Calculated properties

Pr4NdN5 [I4]
functional: r2SCAN
remark: 4f levels left out
distance to the convex hull: 0.0 meV atom⁻¹
mass per unit volume: 7.32 g/cm³

stibnite (Sb2S3), Sb antisite on the S site (SbS), site 4c at 0.38 0.25 0.56
functional: HSE06
(+3/+1) transition level above the valence band: 0.76 eV
(+3/+1) transition level below the conduction band: 1.07 eV
(+1/-1) transition level above the valence band: 1.10 eV
(+1/-1) transition level below the conduction band: 0.74 eV

In6IrSe2S [P1]
functional: r2SCAN+rVV10
density of states at the Fermi level with spin-orbit coupling: 0.25 per eV per atom

tetragonal LiLa2AuO2Te2 [P-4m2, no. 115]
functional: PBEsol
volume per atom: 21 Å^3/atom

orthorhombic barium gold tin sulfide BaAu2SnS4 [C222_1, no. 20], Cr dopant on a Sn site (CrSn)
functional: r2SCAN+rVV10 with HSE06 band edges
remark: further charges may be stable
acceptor ionization energy (0/-1): 0.79 eV
(0/-1) acceptor level below the conduction band: 0.69 eV

orthorhombic strontium gold phosphide SrAu2P4 [Fddd, no. 70], electrons
functional: HSE06 + SOC
Seebeck coefficient at 900 K and a carrier concentration of 1e+18 cm⁻³: 61 μV/K
Seebeck coefficient at 900 K and a carrier concentration of 1e+19 cm⁻³: -116 μV/K
Seebeck coefficient at 900 K and a carrier concentration of 1e+20 cm⁻³: -267 μV/K
Seebeck coefficient at 900 K and a carrier concentration of 1e+21 cm⁻³: -104 μV/K

rhombohedral lithium tantalum oxide Li7TaO6 [R3, no. 146], Ta antisite on the Li site (TaLi), site 3a at 0 0 0
functional: HSE06
(+4/+3) transition level above the valence band: 3.25 eV
(+4/+3) transition level below the conduction band: 2.85 eV
(+3/+2) triple donor level above the valence band: 3.70 eV
(+3/+2) triple donor level below the conduction band: 2.40 eV
(+2/+1) double donor level above the valence band: 4.17 eV
(+2/+1) double donor level below the conduction band: 1.93 eV

Ni3RuSb3 [P21]
functional: r2SCAN+rVV10
net spin moment: 0.0 μB/atom

monoclinic intermetallic YAu6Sn [C2/m, no. 12]
functional: r2SCAN
N(EF): 0.24 per eV per atom

CsTmZnTe3 [Cmcm], at 300 K
functional: r2SCAN+rVV10
median phonon group velocity (heat-carrying modes, minimum-κ direction): 0.72 km s⁻¹
median phonon scattering time for heat-carrying modes in the direction of poorest heat conduction: 15 ps

Pb2(Se2)(SeH)2 [P1]
functional: r2SCAN+rVV10 shifted to the HSE06 gap
calculated blueshift of the absorption onset from the bandgap: 0.09 eV
optical absorption edge at 10 μm⁻¹ (direct transitions only): 2.27 eV
direct contribution to the absorption coefficient at 589 nm: 5.9 per μm
photovoltaic efficiency limit of a 0.5 μm film from direct optical transitions: 28.7 %

CaMnTi2O6 [P42mc]
functional: r2SCAN+U
volume per atom: 11 Å^3/atom